Simulation summary

| compound | space group | theory | remark | result |
|---|---|---|---|---|
| InSnBr3 | C2/m, #12 | DFT-PBEsol | - | cell volume V 681.6 Å³; number of atoms in the cell 20 |
| Na2CdSnTe4 | I-42m, #121 | DFT-PBEsol | - | cell volume V (16 atoms) 476.2 Å³; volume per atom 29.76 Å³ |
| Nb2CSn MAX phase | - | DFT-PBE | - | cell volume V 128.2 Å³; number of atoms in the cell 8 |
| LaYO3 | P3m1, #156 | SevenNet-0 (machine-learned potential) | - | cell volume V (5 atoms) 76.50 Å³ |
| Zn2HgSe3 | P1, #1 | DFT-r2SCAN | - | cell volume V (12 atoms) 270.5 Å³ |
| calcite CaCO3 | - | vdW-DF-C09 | - | cell volume V (hexagonal axes, 30 atoms) 362.9 Å³ |
| MoCl2 | C2/m, #12 | r2SCAN+U+rVV10 | - | cell volume V 289.6 Å³; number of atoms in the cell 12 |
| Hf2NbIn | Cmmm, #65 | MACE-MPA-0 (machine-learned potential) | - | cell volume V (Z = 2) 168.6 Å³; volume per atom 21.08 Å³ |
| HfPtGe | Pnma | DFT-r2SCAN | - | cell volume V 201.5 Å³; number of formula units Z 4; volume per atom 16.79 Å³ |
| Nb2Pd | Fmmm, #69 | DFT-PBEsol | - | cell volume V 196.6 Å³; number of formula units Z 4 |
| RbTlSiSe3 | P1, #1 | MACE-MPA-0 (machine-learned potential) | - | cell volume V (12 atoms) 410.8 Å³ |
| Mg3La3NiPd2 | P-62m, #189 | DFT-HSE06 | - | cell volume V 212.6 Å³; number of formula units Z 1 |
| Yb3Ni7B2 | R-3m | DFT-r2SCAN | - | cell volume V (hexagonal axes, Z = 3) 462.2 Å³; volume per atom 12.84 Å³ |
| Ge3N4 | I-43d | DFT-PBEsol | - | cell volume V 319.7 Å³; number of atoms in the cell 28; volume per atom 11.42 Å³ |
| Y3Sb2Se | P-3m1, #164 | DFT-r2SCAN | - | cell volume V (6 atoms) 167.4 Å³ |
| ZnPd2Cu | Fm-3m, #225 | DFT-r2SCAN | - | cell volume V (Z = 4) 216.1 Å³ |
| NaAg3Sr2S4 | Cm, #8 | DFT-PBEsol | - | cell volume V 435.6 Å³; number of atoms in the cell 20; volume per atom 21.78 Å³ |
| ScPaVO6 | C2 | DFT-r2SCAN | - | cell volume V (Z = 4) 439.9 Å³ |
| Ni | Fm-3m | DFT-PBEsol | - | cell volume V 41.53 Å³; number of atoms in the cell 4 |
| Ga4N3As | Pmm2, #25 | PET-OMAD-S (machine-learned potential) | - | cell volume V 108.5 Å³; number of formula units Z 1; volume per atom 13.56 Å³ |
| Sr3Hf3In2C2 | P-4m2 | PET-OMat-S (machine-learned potential) | - | cell volume V (10 atoms) 236.1 Å³ |
| CaF2-type CoSi2 | - | PET-OMat-S (machine-learned potential) | - | cell volume V 153.7 Å³; number of formula units Z 4 |
| La3Sc3Zn2C2 | P-4m2 | PET-MAD-S 1.6 (machine-learned potential) | - | cell volume V (Z = 1) 223.6 Å³ |
| MoSn2 | P6222, #180 | DFT-r2SCAN | - | cell volume V 175.2 Å³; number of atoms in the cell 9 |
| Mg2SiTe2Se2 | Fmm2, #42 | SevenNet-0 (machine-learned potential) | doubtful: it relaxed to a cell whose proportions differ from the given one's by over 8% | cell volume V 845.1 Å³; number of formula units Z 4 |
| cubic TiBr4 | - | PBE0 | - | cell volume V (Z = 8) 1905 Å³; volume per atom 47.63 Å³ |
| NaTi9Ta4NS25 | P1, #1 | DFT-r2SCAN | - | cell volume V (Z = 1) 882.4 Å³ |
| cubic BAs | F-43m | PET-OMat-S (machine-learned potential) | - | cell volume V (8 atoms) 111.8 Å³; volume per atom 13.98 Å³ |
| YCd2Ga2 | I4/mmm, #139 | PET-OMat-S (machine-learned potential) | - | cell volume V 224.0 Å³; number of formula units Z 2 |
| BeZnI3Br | P1, #1 | MACE-MPA-0+D3(BJ) (machine-learned potential) | - | cell volume V 202.7 Å³; number of formula units Z 1 |
| WRu3 | P63/mmc, #194 | DFT-r2SCAN | - | cell volume V (8 atoms) 112.4 Å³; volume per atom 14.05 Å³ |
| In2B2N2SbAs | Cm | vdW-DF-cx | - | cell volume V (16 atoms) 262.2 Å³ |